Simulation summary

crystal	space group	theory	conventional cell volume (4 atoms) [Å³]	volume per atom [Å³]
L12 PdCu3	Pm-3m, No. 221	CHGNet 0.3.0 (machine-learned potential)	51.19	12.80